We ran r2SCAN+rVV10 on Cs2CeAu2Se4 in C2/m, no. 12 and found that its cell volume V (18 atoms) is 534.1 Å³.

When Rb2CaCl3F in Immm, no. 71 is calculated with r2SCAN+rVV10, the volume of the unit cell (14 atoms) is 394.8 Å³.

When Sc2Rh4ZnAl in P4/mmm is calculated with r2SCAN meta-GGA, the unit cell volume (Z = 1) is 118.2 Å³.

We ran DFT (PBEsol) on MnZnS2 in Cm, no. 8 and found that its cell volume V is 156.2 Å³, its number of atoms in the cell is 8 and its volume per atom is 19.52 Å³.

We ran r2SCAN meta-GGA on A15 trichromium silicide and found that its volume of the unit cell (Z = 2) is 91.68 Å³.

When WRuCu2 in Cmcm, no. 63 is calculated with DFT (PBEsol), the unit-cell volume (16 atoms) is 208.4 Å³ and the volume per atom is 13.03 Å³.

We ran DFT (PBEsol) on Li2InAlSe4 in I-42m and found that its conventional cell volume is 384.8 Å³, its number of formula units Z is 2 and its volume per atom is 24.05 Å³.

When ordered GaP0.25As0.5Sb0.25 in P-4m2, no. 115 is calculated with r2SCAN+D3(BJ), the cell volume (8 atoms) is 185.5 Å³.

We ran r2SCAN+rVV10 on RbPd2Se3 in P-3m1 and found that its unit cell volume (Z = 2) is 315.1 Å³.

When Al2Te3 in I41md is calculated with SevenNet-0 (machine-learned potential), the unit cell volume is 729.8 Å³ and the number of formula units Z is 4.

We ran PET-OMAD-S (machine-learned potential) on Li2CdGeSe2Te2 in Fmm2, no. 42 and found that its unit cell volume (32 atoms) is 863.3 Å³.

We ran r2SCAN meta-GGA on KBaAs in F-43m and found that its unit cell volume is 475.3 Å³ and its number of atoms in the cell is 12.

We ran r2SCAN meta-GGA on BeZn3S4 in Amm2 and found that its cell volume is 291.9 Å³, its number of atoms in the cell is 16 and its volume per atom is 18.24 Å³.

When Ni6PtCu5 in Immm is calculated with r2SCAN meta-GGA, the conventional cell volume (24 atoms) is 271.2 Å³.

When ZnSiO3 (zinc metasilicate) in Pnma, no. 62 is calculated with SevenNet-l3i5 (machine-learned potential), the volume of the unit cell is 171.9 Å³ and the number of formula units Z is 4.

When Sc5N4 in R-3m is calculated with HSE06+D3(BJ), the volume of the unit cell (hexagonal axes) is 333.8 Å³ and the number of atoms in the cell is 27.